First-principles data

Task: estimate the HSE06 result for Ta(V) in hexagonal VB₂ (1 of 8 replaced).
Answer: substitutional energy 0.57 eV

Task: estimate the MACE-MPA-0 (machine-learned potential) result for Si substituting for S in famatinite Cu3SbS4 (I-42m) (1 in 16).
Answer: substitutional energy 1.12 eV